Simulation summary

1. monoclinic Np1 O4 Tl1 (space group C2/c), Mössbauer hyperfine parameters of 237Np: r2SCAN Np isomer shift relative to NpAl₂ -76 mm/s, electric quadrupole interaction parameter eQV_zz for neptunium 144.09 mm/s, neptunium electric field gradient (Vzz) 73.6 ×10²¹ V/m², EFG asymmetry parameter η at the Np site 0.47